DFT results

Si, migration of the titanium interstitial, charge state 0, unpaired electrons: 2; r²SCAN; 3D migration barrier 1.86 eV
In2Te3 [I41md, #109], substitutional tin on the indium site (Sn_In); HSE06 (remark: further charges may be stable); charge-state transition level (−/+) referenced to the VBM 1.05 eV; charge-state transition level (−/+) under the CBM 0.87 eV
CaYCu2Si2 [P-3m1, #164]; r²SCAN; Bader volume averaged over Ca sites 14.0 Å³; Bader volume averaged over Y sites 15.4 Å³; Bader volume averaged over Cu sites 18.7 Å³; Bader volume averaged over Si sites 24.8 Å³
Mg2Ti3 [I4/mmm, #139]; r²SCAN (remark: the magnetic order is undecided); total magnetic moment per atom 0.00 μB/atom
Zn2V3O8 [R-3m, #166]; r²SCAN+U; zinc 3d occupation number per atom 9.9; normalized first moment of the occupied Zn 3d projected density of states about the VBM -5.44 eV; vanadium 3d occupation number per atom 2.9; normalized first moment of the occupied V 3d projected density of states about the VBM -3.42 eV; oxygen 2p occupation number per atom 5.0; normalized first moment of the occupied O 2p projected density of states about the VBM -3.82 eV
BiGa2S4 [P4/nnc]; r²SCAN+rVV10; atomic volume 24.0 A^3/atom
Mg8Ga3Ge2 [Cmmm, #65]; r²SCAN; unscreened Drude ħω_p 2.90 eV; smallest principal Drude plasma energy ħω_p 1.51 eV; lowest plasmon energy ħω_pl 12.91 eV; percentage of solar radiation absorbed by an opaque slab 42 %; fraction of daylight transmitted by a 10-nm-thick film 14 %; width of the hyperbolic frequency range 0.22 eV
ordered Sn0.5Ge0.5O2 [I41md, #109], substitutional aluminum on the germanium site (Al_Ge), at the chemical potential limit most favorable to the defect; r²SCAN with HSE06 band edges (remark: further charges may be stable); E_form (EF at midgap) 0.86 eV
Mg4Co6PdAs6 [Im-3m]; r²SCAN+rVV10; formation energy per atom -0.34 eV atom⁻¹
YScIn6 [P4/mmm, #123]; GGA-PBEsol; atomic volume 22.9 A^3/atom
Ca4Cu2Au5 [P2/m, #10]; r²SCAN; Cu-site Vzz 5.31 ×10²¹ V/m²; electric field gradient asymmetry η at the copper nucleus 0.18; Cu quadrupolar coupling constant CQ (absolute value) 28.3 MHz; highest Cu NQR frequency 14.2 MHz
Ba2ScInO6 [Fm-3m, #225]; r²SCAN; atomic volume 14.9 A^3/atom